DFT results

Formula & Space group & Method & Remark & Magnetic moment [μB/formula unit] \\
\hline
As2FeGaO6 & R3 & PBE+U & another spin order may be lower & 5.0 \\
CsBaCrO$_{3}$ & Cmce & PBE+U & another spin order may be lower & 3.0 \\
SrTh$_{3}$CN$_{3}$ & I4/mmm & HSE & - & 0.00 \\
Fe6NiAs & I4/mmm & r²SCAN & - & 17.43 \\